r2SCAN meta-GGA gives rubidium zinc arsenide (Rb2Zn5As4) (space group Cmcm, orthorhombic) a phononic thermal conductivity κ_ph parallel to the crystallographic a axis at 300 K from the BTE at the r2SCAN level of 1.64 W/m·K, a b-axis lattice thermal conductivity at 300 K from the Boltzmann transport equation with r2SCAN of 1.10 W/m·K, a κ_L along c at 300 K (r2SCAN-BTE) of 1.60 W/m·K, a κ-weighted median phonon MFP (r2SCAN, BTE, 300 K) of 25.8 nm, a direction-averaged phonon thermal conductivity of the isotopically pure crystal at 300 K from the Boltzmann transport equation with r2SCAN of 1.45 W/m·K and a four-phonon scattering fraction for heat-carrying modes at 300 K from the Boltzmann transport equation with r2SCAN of 7.0 %. PET-MAD-S 1.6 (machine-learned potential) gives LaPtGa2 (space group Cmcm) a volume of 21 A^3/atom. r2SCAN meta-GGA predicts that the Ca-Nb-Ga compound CaNb6Ga (space group P4/nmm, tetragonal) has a mass density of 7.11 g/cm³, a decomposition energy ΔE_d (compound minus competing phases) of 129 meV per atom, a cohesive energy per atom of 5.46 eV atom⁻¹ and a density of states at the Fermi energy of 1.03 per eV per atom. r²SCAN+U gives magnesium manganese tin oxide (MgMnSnO4) (space group Imma, orthorhombic) (at 600 K) a κ_ph ∥ a of 7.3 W/m·K, a phonon thermal conductivity along b of 9.1 W/m·K and a κ_L,c of 7.2 W/m·K. r2SCAN meta-GGA predicts that scandium rhodium boride (ScRhB) (space group P2/m, monoclinic) has a formation energy per atom of -0.8 eV atom⁻¹. r²SCAN+rVV10 predicts that ordered CuI0.5Cl1.5 (space group Pm, monoclinic) has an electron effective mass along a of 4.7 m₀ and a b-axis electron effective mass of 10 m₀. r2SCAN meta-GGA predicts that the La-Y-Ti compound LaYTi (space group P4/nmm, tetragonal) has an elastic shear modulus of 26.9 GPa, a Young's modulus of 66.3 GPa, a Poisson's ratio ν of 0.23, a mass density of 5.20 g/cm³, a K of 41.1 GPa and a universal anisotropy of 0.18. HSE06 hybrid DFT predicts that TiIr7 (space group Fm-3m) (-1% biaxial strain in the (001) plane) has a minimum optical phonon frequency ω_min at the Γ point (imaginary modes negative) of 107.2 cm⁻¹. r²SCAN+SOC predicts that hole carriers in lithium tantalum oxide (Li7TaO6) (space group R3, rhombohedral) has a Seebeck coefficient at 900 K and a carrier concentration of 1e+18 cm⁻³ of 848 μV/K, a Seebeck coefficient at 900 K and a carrier concentration of 1e+19 cm⁻³ of 650 μV/K, a Seebeck coefficient at 900 K and a carrier concentration of 1e+20 cm⁻³ of 453 μV/K and a Seebeck coefficient at 900 K and a carrier concentration of 1e+21 cm⁻³ of 263 μV/K. HSE06+SOC predicts that SrGeSe2 (space group Pmc21, orthorhombic) has a Seebeck coefficient S_a of the undoped material at 900 K of -78 μV/K, a Seebeck coefficient along b at zero doping and T = 600 K of -505 μV/K, a Seebeck coefficient along b at zero doping and T = 900 K of -345 μV/K, an undoped c-axis Seebeck coefficient at 600 K of -360 μV/K and an undoped c-axis Seebeck coefficient at 900 K of -286 μV/K. r²SCAN+D3(BJ) gives NbTa2AsSb2 (space group Amm2, orthorhombic) a formation energy per atom of -0.3 eV atom⁻¹. r2SCAN meta-GGA gives Ni5Pt7 (space group C2) a distance between nearest platinum atoms of 2.59 angstrom and a NN Ni–Pt separation of 2.60 angstrom. LAK predicts that the (001) surface of GaAl4N5 (space group Immm) (7.2 Å film) has a theoretical direct gap E_g,dir of 1.127 eV. HSE06 hybrid DFT predicts that strontium lanthanum oxide (Sr3La4O9) (space group R3, rhombohedral) has a theoretical bandgap energy of 4.6 eV. r2SCAN meta-GGA gives Cu2CdSnSe2S2 (space group C2) a K_0 of 66 GPa. r2SCAN meta-GGA predicts that the Mg-Co-Sn compound Mg2CoSn2 (space group P21/m, monoclinic) has an elastic shear modulus of 28.6 GPa, a Young's modulus of 73.7 GPa, a Poisson's ratio ν of 0.29, a mass density of 5.45 g/cm³, a K of 57.1 GPa and a universal anisotropy of 1.4.